DFT results

At the r2SCAN with HSE06 band edges level, the $\mathrm{Co_{Al}}$ defect in B3 AlP (in the growth that favours it most) shows a ΔH$_{f}$ (E$_{F}$ = E$_{VBM}$ + E$_{g}$/2) of 1.78 eV.
According to r2SCAN+rVV10 with HSE06 band edges, the $\mathrm{H_{i}}$ defect in SrSn$_{3}$S$_{4}$ [Pm] (in the growth that favours it most) has a ΔH$_{f}$ (E$_{F}$ = E$_{VBM}$ + E$_{g}$/2) of 1.73 eV.
According to r2SCAN with HSE06 band edges, the $\mathrm{V_{Bi}}$ defect in Sr$_{2}$Bi$_{2}$O$_{5}$ [P2$_{1}$/m] (site 2e at 0.62 0.25 0.04, in the growth that favours it most) has a ΔH$_{f}$ (E$_{F}$ = E$_{VBM}$ + E$_{g}$/2) of 2.64 eV.
According to r2SCAN with HSE06 band edges, the $\mathrm{Zr_{Y}}$ defect in double perovskite Sr$_{2}$YSbO$_{6}$ (in the growth that favours it most) (remark: further charges may be stable) has a ΔH$_{f}$ (E$_{F}$ = E$_{VBM}$ + E$_{g}$/2) of -0.24 eV.
At the r2SCAN with HSE06 band edges level, the $\mathrm{Ba_{K}}$ defect in KH$_{3}$Se$_{2}$O$_{8}$ [P2$_{1}$/c] (in equilibrium with the phases into which the crystal would decompose) (remark: further charges may be stable) shows a ΔH$_{f}$ (E$_{F}$ = E$_{VBM}$ + E$_{g}$/2) of 0.90 eV.
At the r2SCAN+rVV10 with HSE06 band edges level, the $\mathrm{F_{Se}}$ defect in AgInTeSe [Cc] (in the growth that favours it most) (remark: further charges may be stable) shows a ΔH$_{f}$ (E$_{F}$ = E$_{VBM}$ + E$_{g}$/2) of 1.32 eV.
According to r2SCAN+rVV10 with HSE06 band edges, the $\mathrm{N_{Se}}$ defect in MgCdSe$_{2}$ [R3m] (site 3a at 0 0 0.37, in the growth that favours it most) (remark: further charges may be stable) has a ΔH$_{f}$ (E$_{F}$ = E$_{VBM}$ + E$_{g}$/2) of 2.35 eV.
According to r2SCAN+rVV10 with HSE06 band edges, the $\mathrm{H_{i}}$ defect in CsSeCN [Pnma] (in the growth that favours it most) has a ΔH$_{f}$ (E$_{F}$ = E$_{VBM}$ + E$_{g}$/2) of 1.79 eV.
According to r2SCAN+rVV10 with HSE06 band edges, Se vacancy in SbSe2 [C2/m] (site 4i at 0.41 0 0.44, in the growth that favours it most) (remark: further charges may be stable) has a ΔH$_{f}$ (E$_{F}$ = E$_{VBM}$ + E$_{g}$/2) of 0.38 eV.
According to r2SCAN+rVV10 with HSE06 band edges, the $\mathrm{Li_{Hg}}$ defect in Ag$_{2}$HgGeTe$_{2}$S$_{2}$ [C2] (in the growth that favours it most) has a ΔH$_{f}$ (E$_{F}$ = E$_{VBM}$ + E$_{g}$/2) of 0.50 eV.
At the r2SCAN with HSE06 band edges level, S on F's site in Ba2TiOF6 [Cc] (site 4a at 0.06 0.41 0.18, in the growth that favours it most) (remark: further charges may be stable) shows a ΔH$_{f}$ (E$_{F}$ = E$_{VBM}$ + E$_{g}$/2) of 1.31 eV.
At the r2SCAN+rVV10 with HSE06 band edges level, the $\mathrm{H_{i}}$ defect in Cd$_{4}$ZnTe$_{5}$ [R3m] (in the growth that favours it most) shows a ΔH$_{f}$ (E$_{F}$ = E$_{VBM}$ + E$_{g}$/2) of 1.93 eV.
At the r2SCAN with HSE06 band edges level, the $\mathrm{V_{Sb}}$ defect in OsSbSe [P2$_{1}$/c] (in the growth that favours it most) shows a ΔH$_{f}$ (E$_{F}$ = E$_{VBM}$ + E$_{g}$/2) of 3.46 eV.
At the r2SCAN with HSE06 band edges level, the $\mathrm{H_{i}}$ defect in Cu$_{2}$InAlSe$_{4}$ [I$\bar{4}$] (in the growth that favours it most) shows a ΔH$_{f}$ (E$_{F}$ = E$_{VBM}$ + E$_{g}$/2) of 1.72 eV.
At the r2SCAN+rVV10 with HSE06 band edges level, S on N's site in CdCON2H4Cl2 [P-1] (site 2i at 0.48 0.06 0.8, in equilibrium with the phases into which the crystal would decompose) shows a ΔH$_{f}$ (E$_{F}$ = E$_{VBM}$ + E$_{g}$/2) of 3.13 eV.
According to r2SCAN with HSE06 band edges, the $\mathrm{N_{S}}$ defect in Al$_{2}$CS [I$\bar{4}$2d] (in the growth that favours it most) (remark: further charges may be stable) has a ΔH$_{f}$ (E$_{F}$ = E$_{VBM}$ + E$_{g}$/2) of 2.31 eV.
At the r2SCAN with HSE06 band edges level, the $\mathrm{Mg_{Cu}}$ defect in CuZn$_{2}$AlSe$_{4}$ [I$\bar{4}$2m] (in the growth that favours it most) shows a ΔH$_{f}$ (E$_{F}$ = E$_{VBM}$ + E$_{g}$/2) of 0.50 eV.
According to r2SCAN with HSE06 band edges, the $\mathrm{H_{i}}$ defect in K$_{3}$MnCrO$_{8}$ [R3m] (in equilibrium with the phases into which the crystal would decompose) (remark: further charges may be stable; Its formation energy is below zero at every Fermi level, so either the crystal takes up this defect in bulk, or a competing phase that would limit it isn't listed) has a ΔH$_{f}$ (E$_{F}$ = E$_{VBM}$ + E$_{g}$/2) of -0.26 eV.
According to r2SCAN with HSE06 band edges, the $\mathrm{H_{i}}$ defect in Ca$_{2}$BiVO$_{6}$ [Cmc2$_{1}$] (in the growth that favours it most) (remark: further charges may be stable) has a ΔH$_{f}$ (E$_{F}$ = E$_{VBM}$ + E$_{g}$/2) of 1.03 eV.
According to r2SCAN with HSE06 band edges, O vacancy in CaV2O6 [C2/m] (site 4i at 0.09 0 0.73, in the growth that favours it most) (remark: further charges may be stable) has a ΔH$_{f}$ (E$_{F}$ = E$_{VBM}$ + E$_{g}$/2) of 1.39 eV.
According to r2SCAN with HSE06 band edges, S vacancy in Cu2CdSnS4 [Pmn21] (site 4b at 0.26 0.15 0.36, in the growth that favours it most) (remark: further charges may be stable) has a ΔH$_{f}$ (E$_{F}$ = E$_{VBM}$ + E$_{g}$/2) of 0.89 eV.
According to r2SCAN+rVV10 with HSE06 band edges, F on Te's site in GaAlTe3 [Cc] (site 4a at 0.4 0.08 0.65, in the growth that favours it most) (remark: further charges may be stable) has a ΔH$_{f}$ (E$_{F}$ = E$_{VBM}$ + E$_{g}$/2) of 1.81 eV.
According to r2SCAN with HSE06 band edges, the $\mathrm{V_{Cu}}$ defect in SrCu$_{2}$O$_{4}$ [I4$_{1}$/a] (in equilibrium with the phases into which the crystal would decompose) (remark: further charges may be stable) has a ΔH$_{f}$ (E$_{F}$ = E$_{VBM}$ + E$_{g}$/2) of 3.04 eV.
At the r2SCAN with HSE06 band edges level, C on O's site in Rh2O3 [Pbcn] (site 4c at 0 0.55 0.25, in the growth that favours it most) (remark: further charges may be stable) shows a ΔH$_{f}$ (E$_{F}$ = E$_{VBM}$ + E$_{g}$/2) of 3.17 eV.